r2SCAN meta-GGA predicts that B1 Ni1 Ta1 (Cmcm, No. 63) has a tantalum 5d density of states at the Fermi energy per eV per tantalum atom of 0.43, a nickel 3d density of states at the Fermi energy per eV per nickel atom of 0.44 and a boron 2p density of states at the Fermi energy per eV per boron atom of 0.054.